Computed values

When amorphous Ni83P11Zr6 is calculated with r²SCAN (remark: a learned potential made the glass; some cells are partly ordered), the constant-volume specific heat (harmonic approximation, 500 K) is 0.417 J g⁻¹ K⁻¹ and the constant-volume specific heat (harmonic approximation, 600 K) is 0.421 J g⁻¹ K⁻¹. We ran r2SCAN+rVV10 on Au2BiTe in No. 166 and found that its density of states at the Fermi level with spin-orbit coupling is 0.46 per eV per atom. We ran r2SCAN+rVV10 on the orthorhombic dicalcium germanide (100)/orthorhombic silver metasilicate (010) interface and found that its work of separation (WoS) is 2.66 J/m^2, its shortest interatomic distance across the interface is 2.16 Å and its interfacial dipole shift is -2.70 eV. We ran r2SCAN + SOC on Fr5KH6 in C2/m and found that its spin-orbit-induced spin splitting in the valence band is 0.00 meV, its linear-in-k valence-band spin-splitting parameter is 0.00 eV Å, its conduction-band spin splitting is 0.00 meV and its spin-splitting coefficient α for conduction electrons is 0.00 eV Å. When Sr3FeGe2O9 in No. 164 is calculated with r2SCAN+U (remark: has imaginary modes), the lowest phonon frequency ω_min (imaginary shown as negative) is -51 cm⁻¹. We ran r²SCAN on Ca2LaS3 in No. 164 and found that its formation energy is -2.41 eV per atom. We ran r2SCAN+rVV10 on the CaBiO3 (001) surface in No. 14 (remark: may be polar) and found that its γ_surf is 1.02 J/m^2. We ran r²SCAN on In2Ti2O7 in No. 12 and found that its vibrational free energy F_vib at T = 50 K is 68 meV per atom, its vibrational free energy F_vib at T = 100 K is 66 meV per atom, its vibrational free energy F_vib at T = 200 K is 57 meV per atom, its vibrational free energy F_vib at T = 298 K is 40 meV per atom, its vibrational free energy F_vib at T = 600 K is -47 meV per atom and its vibrational free energy F_vib at T = 1000 K is -218 meV per atom. We ran r²SCAN on CuGa3O6 in No. 206 and found that its mass density is 6.19 g/cm³, its decomposition energy ΔEd (compound minus competing phases) is 53 meV per atom and its atomization energy per atom is 4.61 eV per atom. We ran r2SCAN+rVV10 on Cs3BaPb2Br9 in P-3m1 and found that its ΔE(VB1–VB2) is 0.96 eV. When Hf2FePdBi2 in No. 122 is calculated with r²SCAN, the electric field gradient (EFG) Vzz at hafnium nuclei is -7.18 ×10²¹ V/m², the EFG asymmetry parameter η at the Hf site is 0.87, the abs(CQ) for Hf is 585 MHz, the highest ν_NQR(Hf) is 115 MHz, the electric field gradient (EFG) Vzz at iron nuclei is 0.39 ×10²¹ V/m² and the EFG asymmetry parameter η at the Fe site is 0.00. When GeMoO4 in No. 2 is calculated with HSE, the calculated Eg is 1.44 eV. We ran HSE on a substitutional Cl impurity at the O site in LuAG (LuAG) and found that its trap level Et − Ev (1+/0) is 5.97 eV, its trap depth Ec − Et (1+/0) is 0.67 eV, its trap level Et − Ev (0/1-) is 6.05 eV and its trap depth Ec − Et (0/1-) is 0.58 eV. We ran r²SCAN on TiPd4Al3 in No. 166 and found that its electric field gradient (EFG) Vzz at titanium nuclei is 1.61 ×10²¹ V/m², its EFG asymmetry parameter η at the Ti site is 0.00, its abs(CQ) for Ti is 9.61 MHz and its highest ν_NQR(Ti) is 2.06 MHz. When the Gd3CuSiS7 (11-20) surface in No. 173 (terminated by Gd over GdS, from the bulk band edges) is calculated with r²SCAN, the conduction band minimum below the vacuum level is 2.57 eV. When C at an interstitial site in amorphous Al20La20O60 (arithmetic mean over sites) is calculated with HSE (remark: this method failed its lab check; a learned potential made the glass), the trap level Et − Ev (3-/4-) is 3.81 eV, the trap depth Ec − Et (3-/4-) is 1.45 eV, the trap level Et − Ev (4+/2+) is 2.57 eV, the trap depth Ec − Et (4+/2+) is 2.69 eV, the trap level Et − Ev (2+/0) is 3.62 eV and the trap depth Ec − Et (2+/0) is 1.65 eV. We ran r²SCAN on La2Ni3As in No. 69 and found that its free-carrier plasma frequency is 2.23 eV, its rms band velocity at the Fermi level is 2.85 ×10⁵ m/s, its resistivity–mean free path product (ρλ) is 30.7 ×10⁻¹⁶ Ω m², its ωp,min is 1.98 eV, its maximum plasma energy ħω_p is 2.35 eV and its product of bulk resistivity and mean free path (ρ0λ) along the optimal axis is 24.9 ×10⁻¹⁶ Ω m². We ran r2SCAN + SOC on SrRuO3 in C2/m and found that its spin-orbit-induced spin splitting in the valence band is 0.00 meV, its linear-in-k valence-band spin-splitting parameter is 0.00 eV Å, its conduction-band spin splitting is 0.00 meV and its spin-splitting coefficient α for conduction electrons is 0.00 eV Å. We ran DFT-LDA on the Sc2N (001) surface in No. 141 (slab thickness = 9.5 Å) and found that its calculated Eg is 0.00 eV. We ran GGA-PBEsol on Y3Sn in Pm-3m and found that its G is 30 GPa and its modulus of elasticity in tension is 76 GPa. When a vacancy on the Al sublattice in aluminum arsenide is calculated with r²SCAN (remark: v_Al can rearrange into a lower defect), the trap level Et − Ev (0/1-) is 0.57 eV, the trap level Et − Ev (1-/2-) is 0.87 eV and the trap level Et − Ev (2-/3-) is 1.20 eV. We ran r²SCAN on PdSbAs in P213 and found that its net magnetic moment μ is 0.00 Bohr magnetons per atom. When VSn3S2Se6 in P3m1 is calculated with N12 (remark: doubtful: it includes the strain energy of another functional's geometry), the formation energy is -0.35 eV per atom. We ran r2SCAN+rVV10 on AcPSe in No. 107 and found that its mh (∥ ab) is 1.6 mₑ. When amorphous Al0.62Ba0.38O0.72N0.39 is calculated with r2SCAN+rVV10 (remark: a learned potential made the glass), the ρ is 4.310 g/cm³, the modulus of elasticity in tension is 88.838 GPa, the average number of nearest neighbors per cation is 5.098, the average nearest-neighbor bond length is 2.340 Å and the formation energy per atom is -2.468 eV per atom. We ran r²SCAN on Cr3C2 in R-3c (remark: metallic, and in good metals electrons carry most of the heat) and found that its K/μ is 1.65, its longitudinal wave speed cL is 7.60 km/s, its sound velocity vT (shear mode) is 4.40 km/s, its average speed of sound is 4.89 km/s, its ΘD is 680 K and its minimum lattice thermal conductivity κ_min is 2.0 W/m·K. When holes in SrY2Si2S8 in No. 9 is calculated with HSE06 + SOC (remark: The holes are so heavy that they may hop rather than move in bands, which the calculation assumes), the Seebeck coefficient (1e+18 cm⁻³ doping, 600 K) is 741 uV/K, the Seebeck coefficient (1e+19 cm⁻³ doping, 600 K) is 543 uV/K, the Seebeck coefficient (1e+20 cm⁻³ doping, 600 K) is 344 uV/K and the Seebeck coefficient (1e+21 cm⁻³ doping, 600 K) is 146 uV/K. When Ti4VN4 in No. 87 is calculated with r²SCAN, the C33 is 523.0 GPa, the C44 is 145.5 GPa, the isotropic Poisson ratio (VRH) is 0.234, the polycrystalline longitudinal sound velocity is 9.310 km/s, the polycrystalline shear wave velocity is 5.484 km/s and the Debye temperature (elastic) is 835.1 K. We ran r2SCAN + SOC on free carriers (electrons) in TiTeSe4 in No. 74 (remark: The undoped crystal's own electrons and holes change the coefficient by 10 μV/K or more up to 10¹⁸ per cm³ at 300 K, up to 10²⁰ at 600 K and up to 10²⁰ at 900 K, and the second set's often at heavier doping and lower temperature too. Those values, of which some even have their sign reversed, hang on the gap, and on giving electrons and holes the same relaxation time. r2SCAN usually makes a gap too narrow. HSE06 gives these bands a gap of 0.45 eV) and found that its highest power factor normalised by the relaxation time at 300 K is 16 ×10¹⁰ W/(m K² s), its highest power factor normalised by the relaxation time at 600 K is 39 ×10¹⁰ W/(m K² s) and its highest power factor normalised by the relaxation time at 900 K is 53 ×10¹⁰ W/(m K² s). When Mg6Zn2Ga in No. 71 is calculated with r²SCAN, the hyperbolic bandwidth is 0.00 eV and the average interband contribution to Im(ε) in the 800–2500 nm range is 78. When AlSiP in No. 160 is calculated with r²SCAN (remark: signs depend on the cell's orientation), the piezoelectric coefficient d15 is 0.9 pC/N, the piezoelectric coefficient d22 is 0.1 pC/N, the piezoelectric coefficient d31 is 0.0 pC/N and the piezoelectric coefficient d33 is 0.2 pC/N. We ran r2SCAN+U on Pb2MgPuO6 in No. 14 and found that its dNN(Pu–O) is 1.97 Å, its dNN(Mg–O) is 2.10 Å and its dNN(Pb–O) is 2.41 Å.